DFT results

SCAN predicts that MgMoN2 (P63mc) has a conventional cell volume of 85.99 Å³, a number of formula units Z of 2 and a volume per atom of 10.75 Å³.
MS-PBEl predicts that Au2SbSn (R-3m) has a unit cell volume (hexagonal axes) of 271.6 Å³ and a number of atoms in the cell of 12.
PBEsol gives cubic O3SrZr (Pm-3m) a cell volume (5 atoms) of 70.15 Å³.
SevenNet-0 (machine-learned potential) gives Bi4CdSi2Zn (I-4) a unit cell volume of 530.9 Å³ and a number of atoms in the cell of 16.
r2SCAN+rVV10 predicts that In2Mg2S5 (P-3m1) has a unit cell volume (Z = 1) of 200.2 Å³ and a volume per atom of 22.24 Å³.
r2SCAN+rVV10 gives tetragonal LaC2 (I4/mmm) a conventional cell volume of 101.6 Å³ and a number of formula units Z of 2.
r2SCAN predicts that Ag2Au4La5Y (I4mm) has a cell volume V of 636.3 Å³ and a number of atoms in the cell of 24.
SevenNet-0+D3(BJ) (machine-learned potential) predicts that BiLiO2 (I41/amd) has a conventional cell volume of 208.5 Å³ and a number of formula units Z of 4.